Simulation summary

In7S10 in R32, no. 155, at 300 K by r2SCAN+rVV10 => κph ∥ a 0.97 W/m·K, lattice contribution to the b-axis thermal conductivity 0.97 W/m·K, lattice part of the thermal conductivity along c 1.6 W/m·K
laihunite (Fe3Si2O8), at 300 K by r2SCAN+U => phonon thermal conductivity (κph) 7.1 W/m·K, isotopically pure lattice thermal conductivity 7.2 W/m·K, lattice contribution to the thermal conductivity with 100 nm grains 4.8 W/m·K, phonon thermal diffusivity Dph 2.7 mm²/s, CV/V 2.60 MJ/(m³ K), Cv-weighted anharmonic phonon linewidth as % of frequency 1.7
Y(CN2)F in P21/m, at 300 K by r²SCAN => κph ∥ a 6.6 W/m·K, lattice contribution to the b-axis thermal conductivity 7.4 W/m·K, lattice part of the thermal conductivity along c 5.5 W/m·K
SrNi2F8 in C2, no. 5, at 300 K by r2SCAN+U => phonon thermal conductivity (κph) 2.1 W/m·K, isotopically pure lattice thermal conductivity 2.1 W/m·K, lattice contribution to the thermal conductivity with 100 nm grains 1.8 W/m·K, phonon thermal diffusivity Dph 0.79 mm²/s, CV/V 2.67 MJ/(m³ K), Cv-weighted anharmonic phonon linewidth as % of frequency 3.3
Sr3ScRhO6 in R-3c, no. 167, at 600 K by r²SCAN => phonon thermal conductivity (κph) 3.5 W/m·K, isotopically pure lattice thermal conductivity 3.5 W/m·K, lattice contribution to the thermal conductivity with 100 nm grains 3.0 W/m·K, phonon thermal diffusivity Dph 1.2 mm²/s, CV/V 2.89 MJ/(m³ K), Cv-weighted anharmonic phonon linewidth as % of frequency 3.2
FeRhF6 in R-3, no. 148, at 600 K by r2SCAN+U => κph ∥ a 5.5 W/m·K, lattice contribution to the b-axis thermal conductivity 5.5 W/m·K, lattice part of the thermal conductivity along c 8.0 W/m·K
BaNiTeO6 in P312, no. 149, at 600 K by r2SCAN+U => phonon thermal conductivity (κph) 4.3 W/m·K, isotopically pure lattice thermal conductivity 4.3 W/m·K, lattice contribution to the thermal conductivity with 100 nm grains 3.5 W/m·K, phonon thermal diffusivity Dph 1.6 mm²/s, CV/V 2.64 MJ/(m³ K), Cv-weighted anharmonic phonon linewidth as % of frequency 1.8
Ba2ScAlS5 in Cmc21, at 600 K by r2SCAN+rVV10 => phonon thermal conductivity (κph) 1.4 W/m·K, isotopically pure lattice thermal conductivity 1.4 W/m·K, lattice contribution to the thermal conductivity with 100 nm grains 1.1 W/m·K, phonon thermal diffusivity Dph 0.85 mm²/s, CV/V 1.63 MJ/(m³ K), Cv-weighted anharmonic phonon linewidth as % of frequency 3.6
ordered In0.5Al0.5N in Pmc21, no. 26, at 600 K by r²SCAN => κph ∥ a 39 W/m·K, lattice contribution to the b-axis thermal conductivity 24 W/m·K, lattice part of the thermal conductivity along c 25 W/m·K
ordered Cd0.2Zn0.8Se in R3m, no. 160, at 300 K by r²SCAN => κph ∥ a 8.2 W/m·K, lattice contribution to the b-axis thermal conductivity 8.2 W/m·K, lattice part of the thermal conductivity along c 5.5 W/m·K
CsGdS2 in R-3m, at 600 K by r2SCAN+rVV10 => phonon thermal conductivity (κph) 1.7 W/m·K, isotopically pure lattice thermal conductivity 1.7 W/m·K, lattice contribution to the thermal conductivity with 100 nm grains 1.4 W/m·K, phonon thermal diffusivity Dph 1.2 mm²/s, CV/V 1.39 MJ/(m³ K), Cv-weighted anharmonic phonon linewidth as % of frequency 3.8
barium nitridoborate in P212121, no. 19, at 300 K by r²SCAN => phonon thermal conductivity (κph) 1.0 W/m·K, isotopically pure lattice thermal conductivity 1.0 W/m·K, lattice contribution to the thermal conductivity with 100 nm grains 0.92 W/m·K, phonon thermal diffusivity Dph 0.65 mm²/s, CV/V 1.61 MJ/(m³ K), Cv-weighted anharmonic phonon linewidth as % of frequency 5.6